First-principles data

* Ca3MgFe2O9 (P-3m1): DFT (r2SCAN) E_form -2.33 eV/atom
* Ta4V2Si5 (Ibam): DFT (r2SCAN) ρλ along the worst axis 28.1 ×10⁻¹⁶ Ω m²
* NpIBrF (R3m): r2SCAN+rVV10 size of the Br NMR quadrupolar coupling C_Q 21.0 MHz, Br NQR frequency ν_NQR (highest line) 10.5 MHz, EFG tensor eigenvalue V_zz for F -5.94 ×10²¹ V/m², F quadrupolar asymmetry parameter η_Q 0.00
* FeCrO2Br2 (Pmm2): hybrid DFT (HSE06) largest absolute integrated magnetization in any Fe atomic sphere 3.93 μ_B, largest absolute integrated magnetization in any Cr atomic sphere 2.48 μ_B, largest absolute integrated magnetization in any O atomic sphere 0.21 μ_B, largest absolute integrated magnetization in any Br atomic sphere 0.20 μ_B
* Hf4InC3 (P63/mmc): DFT (r2SCAN) incompressibility 174 GPa
* LiAg3TiSe4 (P-43m): DFT (r2SCAN) a-axis length 6.131 angstrom, crystal density 5.002 g/cc, average nearest-neighbour interatomic distance 2.557 angstrom, average bond length from Se to its 5 closest atoms 2.622 angstrom
* Nd2Se2S (Pnma): r2SCAN+rVV10 incompressibility 74 GPa
* thallium bismuth ditelluride (10-14) surface (R-3m), Te termination above TlBi, from the bulk band edges: hybrid DFT (HSE06) surface electron affinity 4.07 eV
* Sb2S3, sheet, -0.8% uniaxial strain along a shortest lattice vector: DFT-PBEsol computed E_g^dir 1.339 eV
* Sr4Mo3O10 (Immm): r2SCAN+U strontium 4d density of states at the Fermi energy per eV per strontium atom 0.018, molybdenum 4d density of states at the Fermi energy per eV per molybdenum atom 0.42, oxygen 2p density of states at the Fermi energy per eV per oxygen atom 0.060
* Mg3RhGa2 (Immm): DFT (r2SCAN) bare intraband plasma frequency ħω_p 5.76 eV, minimum principal-axis bare plasma energy ħω_p,min 5.13 eV, position of the lowest plasmon resonance 13.42 eV, −ε_1/ε_2 at 633 nm 0.64, absorptance averaged over the solar spectrum in the opaque limit 35 %, luminous transmittance of a 10 nm thick film 36 %
* mercury(II) telluride (11-20) surface (P3221), Te termination above 2 Hg (out of 3 Hg) and Te and, on the other side, Hg (out of 3 Hg) termination above 2 Te and 3 Hg: r2SCAN+rVV10 avg. surface energy γ_s 0.34 J/m2, average isotropic surface stress (positive = tensile) 0.1 N/m
* WRuPt4 (C2/m): DFT (r2SCAN) DOS at E_F 0.84 per eV per atom
* NbSeSCl2 (P-1): DFT (r2SCAN) r²SCAN energy gap without spin-orbit interaction 1.54 eV
* Ti4MnRh5 (P4/mmm): DFT (r2SCAN) magnetization M 0.50 μB per atom
* GaAlO3 (Pna21): DFT (r2SCAN) maximum longitudinal piezoelectric coefficient e_33* 1.03 C m⁻², maximum longitudinal piezoelectric strain coefficient 4.8 pC/N, maximum shear piezoelectric coefficient d 7.4 pC/N, magnitude of the hydrostatic piezoelectric coefficient d_h 0.6 pC/N, longitudinal piezoelectric g constant maximised over direction 35.4 mV m/N, max. thickness-mode k² 2.5 %
* μ-Nb6Co7 (R-3m): DFT (r2SCAN) niobium 4d density of states at the Fermi energy per eV per niobium atom 0.90, cobalt 3d density of states at the Fermi energy per eV per cobalt atom 0.73
* Fe2Al (I4/mmm): DFT (r2SCAN) incompressibility 149 GPa
* Ca3La2Te2O12 (30-2) surface (P21/c): DFT (r2SCAN) γ_surf 1.08 J/m2
* BaAlSbS4 (P21/m): r2SCAN+rVV10 mean net atomic charge of Ba from Bader analysis 1.55 e, mean net atomic charge of Al from Bader analysis 2.35 e, mean net atomic charge of Sb from Bader analysis 1.30 e, mean net atomic charge of S from Bader analysis -1.30 e
* Ca2Ag2BiSb (Pm), 121Sb Mössbauer spectrum: r2SCAN+rVV10 average Mössbauer isomer shift (IS) referenced to InSb 1.12 mm/s
* SnSeS4 (P2/m): optB88-vdW lowest optical phonon frequency at Γ (imaginary shown as negative) 48.51 cm⁻¹
* Li2PbGeSe4 (I-42m), neutral Se_{Pb}, 32-atom cell, from the pure elements: hybrid DFT (HSE06) (remark: doubtful: it includes the strain energy of another functional's geometry) E_form 2.34 eV
* Bi(0001) on top of ZrO2(101) (tetragonal zirconia type): r2SCAN+rVV10 (remark: this method failed a lab check: a work of adhesion's change between two substrates) interfacial work of separation 0.330 J/m2, interfacial work of adhesion (bounded above by 2γ of the metal) 0.332 J/m2, equilibrium wetting angle θ_eq 86.1 °
* YAgOS (Pcca): DFT (r2SCAN) a-axis hole effective mass 0.80 m0, hole effective mass along the c axis 1.3 m0, effective hole mass parallel to b 2.3 m0
* lanthanum yttrium sulfide (P21/m), at 300 K: DFT (r2SCAN) lattice thermal conductivity (k_L) 1.7 W/mK, phonon thermal conductivity of the isotopically pure crystal 1.7 W/mK, lattice thermal conductivity κ_L for 100 nm grains 1.4 W/mK, lattice heat diffusivity 1.1 mm²/s, constant-volume heat capacity 1.61 MJ/(m³ K), heat-capacity-weighted anharmonic phonon linewidth as a percentage of frequency 2.3
* MnAu2 (I4/mmm): DFT (r2SCAN) manganese 3d density of states at the Fermi energy per eV per manganese atom 0.28, gold 5d density of states at the Fermi energy per eV per gold atom 0.049
* Sr4Ta2O9 (P-3c1): DFT (r2SCAN) r²SCAN energy gap without spin-orbit interaction 4.71 eV; vs observed: Sr4Ta2O9 (cubic): band gap 4.81 eV (powder)
* amorphous Ta0.9Sc0.1O2.4 on Ga2AsP: DFT (r2SCAN) (remark: a learned potential made the glass; this method failed its lab check) insulator mass density ρ 6.589 g/cc, optical dielectric constant of the insulator 3.896
* Li2RuF6 (P42/mnm): DFT (r2SCAN) (remark: without LO-TO splitting) highest-frequency Γ mode without LO–TO splitting 644 cm⁻¹
* C18H4F10N2O (P1): r2SCAN+rVV10 m_e* (2° from [100]) 1.4 m0, conduction-band effective mass 21° off the ac-plane normal 36 m0
* Y2RuIrZn (Imm2): DFT (r2SCAN) C11 159 GPa, C12 74.7 GPa, C13 113 GPa, C22 180 GPa, C23 77.0 GPa, C33 199 GPa